MACE-MPA-0 (machine-learned potential) predicts that NaLaZr$_{2}$O$_{6}$ [#123] has a unit-cell volume (10 atoms) of 143.7 Å³.

PBEsol predicts that CaAuBi$_{2}$ [#139] has a volume of the conventional unit cell (Z = 4) of 413.6 Å³.

r2SCAN gives SrPdCl$_{4}$ [#140] a cell volume of 612.8 Å³ and a number of formula units Z of 4.

r2SCAN predicts that MgB$_{2}$C$_{6}$ [#162] has a unit cell volume of 508.7 Å³ and a number of atoms in the cell of 54.